Computed values

formula  symmetry  system  method  result  observed
CaAlB₁₄  Imma  -  r2SCAN  energy above hull (E_hull) 48 meV atom⁻¹; cohesive energy 5.97 eV per atom; DOS(EF) 0.07 per eV per atom; unrenormalised electronic heat capacity coefficient 2.7 mJ/(mol K²); theoretical density 2.85 g/cm³  -
Zr₃Co₂Ru  P4/mmm  -  r2SCAN  energy above hull (E_hull) 6 meV atom⁻¹; cohesive energy 5.92 eV per atom; DOS(EF) 0.46 per eV per atom; unrenormalised electronic heat capacity coefficient 6.48 mJ/(mol K²); theoretical density 8.11 g/cm³  -
AgAl  Pmmn  -  PBEsol  orientation-averaged linear thermal expansion coefficient αL(300 K) 17.06 ppm/°C; average Grüneisen parameter at 300 K 2.213; Cp (300 K) 48.86 J/(mol K); entropy at 298.15 K 68.48 J/(mol K)  -
Hf₂Ni  I4/mcm  -  PBEsol+DMFT  γ 6.195 mJ/(mol K²)  -
RuInSn₂  Cmcm  -  r2SCAN  energy above hull (E_hull) 74 meV atom⁻¹; cohesive energy 3.90 eV per atom; DOS(EF) 0.44 per eV per atom; unrenormalised electronic heat capacity coefficient 4.12 mJ/(mol K²); theoretical density 8.96 g/cm³; formation enthalpy with spin-orbit coupling -0.098 eV per atom  -
Co₄Ga  I4/m  -  PBEsol+DMFT  γ 48.980 mJ/(mol K²)  -
SrBeF₄ (strontium tetrafluoroberyllate)  P2₁/c  -  r2SCAN  heat capacity at 50 K and constant volume 25.8 J/(mol K); heat capacity at 100 K and constant volume 60.0 J/(mol K); heat capacity at 200 K and constant volume 97.2 J/(mol K); heat capacity at 298 K and constant volume 115.8 J/(mol K); heat capacity at 600 K and constant volume 138.0 J/(mol K); heat capacity at 1000 K and constant volume 145.2 J/(mol K)  -
ZnCrF6  R-3  -  r2SCAN+U  S_vib at 50 K 13.6 J/(mol K); S_vib at 100 K 48.8 J/(mol K); S_vib at 200 K 123.2 J/(mol K); S_vib at 298 K 183.2 J/(mol K); S_vib at 600 K 308.0 J/(mol K); S_vib at 1000 K 406.4 J/(mol K)  -
ScPdCuSi₂  I4̄m2  -  r2SCAN  energy above hull (E_hull) 0.0 meV atom⁻¹; cohesive energy 4.97 eV per atom; DOS(EF) 0.31 per eV per atom; unrenormalised electronic heat capacity coefficient 3.65 mJ/(mol K²); theoretical density 5.90 g/cm³  -
Cr₂AlC (chromium aluminium carbide)  R3m  -  r2SCAN  heat capacity at 50 K and constant volume 4.8 J/(mol K); heat capacity at 100 K and constant volume 27.2 J/(mol K); heat capacity at 200 K and constant volume 60.8 J/(mol K); heat capacity at 298 K and constant volume 77.2 J/(mol K); heat capacity at 600 K and constant volume 92.8 J/(mol K); heat capacity at 1000 K and constant volume 97.2 J/(mol K)  Cr2AlC (P63/mmc): heat capacity 84 J/(mol K) (ceramic, 298 K)
PdO₂F₅  P1  -  PBEsol+DMFT  γ 37.128 mJ/(mol K²)  -
D019 Fe₃Ge  -  -  r2SCAN  S_vib at 50 K 7.6 J/(mol K); S_vib at 100 K 34.0 J/(mol K); S_vib at 200 K 84.8 J/(mol K); S_vib at 298 K 120.8 J/(mol K); S_vib at 600 K 187.6 J/(mol K); S_vib at 1000 K 238.0 J/(mol K)  -
W₂IrRh  Cmmm  -  PBEsol+DMFT  γ 4.100 mJ/(mol K²)  -
Cu6ZrWS8  F-43m  -  r2SCAN  S_vib at 50 K 59 J/(mol K); S_vib at 100 K 170 J/(mol K); S_vib at 200 K 360 J/(mol K); S_vib at 298 K 498 J/(mol K); S_vib at 600 K 762 J/(mol K); S_vib at 1000 K 963 J/(mol K)  -
Nd₂SnS₅  Pbam  -  r2SCAN  S_vib at 50 K 24.8 J/(mol K); S_vib at 100 K 80.8 J/(mol K); S_vib at 200 K 180.8 J/(mol K); S_vib at 298 K 251.2 J/(mol K); S_vib at 600 K 384.8 J/(mol K); S_vib at 1000 K 485.6 J/(mol K)  -
Zr₃NbC₄  R3̄m  -  PBEsol+DMFT at 600 K with a fixed double counting  percentage of magnetic-ion-derived states at the poorer edge of the DMFT gap Eg, reported as 0 if Eg is zero or set by a wide band 0.00 %; electronic heat capacity coefficient by DMFT 5.36 mJ/(mol K²)  -
HfSb  P2₁3  -  r2SCAN  S_vib at 50 K 9.0 J/(mol K); S_vib at 100 K 29.4 J/(mol K); S_vib at 200 K 59.0 J/(mol K); S_vib at 298 K 78.0 J/(mol K); S_vib at 600 K 112.2 J/(mol K); S_vib at 1000 K 137.6 J/(mol K)  -
CaAuP  P6₃/mmc  -  r2SCAN  energy above hull (E_hull) 0.0 meV atom⁻¹; cohesive energy 3.98 eV per atom; DOS(EF) 0.05 per eV per atom; unrenormalised electronic heat capacity coefficient 0.36 mJ/(mol K²); theoretical density 7.14 g/cm³; formation enthalpy with spin-orbit coupling -1.028 eV per atom  -
Mn₆RuRh  P4/mmm  -  r2SCAN  energy above hull (E_hull) 6 meV atom⁻¹; cohesive energy 4.12 eV per atom; DOS(EF) 0.44 per eV per atom; unrenormalised electronic heat capacity coefficient 8.32 mJ/(mol K²); theoretical density 7.92 g/cm³  -
CeAlCO  R-3m  -  r2SCAN  energy above hull (E_hull) 73 meV atom⁻¹; cohesive energy 6.16 eV per atom; DOS(EF) 0.35 per eV per atom; unrenormalised electronic heat capacity coefficient 3.28 mJ/(mol K²); theoretical density 5.56 g/cm³  -
InAl₄Sb₅  I4̄  -  PBEsol  lowest ω_opt(Γ) (< 0 if imaginary) 62.01 cm^-1; orientation-averaged linear thermal expansion coefficient αL(300 K) 3.913 ppm/°C; average Grüneisen parameter at 300 K 0.477; Cp (300 K) 231.1 J/(mol K); entropy at 298.15 K 354.4 J/(mol K)  -
ScAuGe  P6̄2m  -  r2SCAN  energy above hull (E_hull) 17 meV atom⁻¹; cohesive energy 4.55 eV per atom; DOS(EF) 0.17 per eV per atom; unrenormalised electronic heat capacity coefficient 1.17 mJ/(mol K²); theoretical density 9.55 g/cm³; formation enthalpy with spin-orbit coupling -0.786 eV per atom  -
Co5Ga  C2/m  -  PBEsol+DMFT  γ 94.02 mJ/(mol K²)  -
Sr3Bi2As2  Fdd2  temperature: 300  PET-OMAD, anharmonic (SCPH), at 300 K, on a structure that the potential relaxed and DFT didn't  volume at 300 K from SCPH with a machine-learned potential 31.97 A^3/atom; vibrational entropy at 300 K from SCPH with a machine-learning potential 331.8 J/(mol K)  -